DFT results

With DFT-r2SCAN, we obtain for tetragonal InRu<sub>5</sub>Sc<sub>2</sub>Si<sub>2</sub> [P4/mbm] a ρλ figure of merit along the worst transport axis of 30.9 ×10⁻¹⁶ Ω m².

Calculations on MoNi6Al [P4/mmm] with DFT-r2SCAN yield a ρλ figure of merit along the worst transport axis of 28.6 ×10⁻¹⁶ Ω m².

With DFT-r2SCAN, we obtain for monoclinic AlLa<sub>2</sub>Ru [Cm] a ρλ figure of merit along the worst transport axis of 41.3 ×10⁻¹⁶ Ω m² and a charge-current spin polarization P<sub>j</sub> of -3 %.

With DFT-r2SCAN, we obtain for monoclinic AlCa<sub>2</sub>Cu<sub>2</sub> [C2/c] a ρλ figure of merit along the worst transport axis of 23.6 ×10⁻¹⁶ Ω m².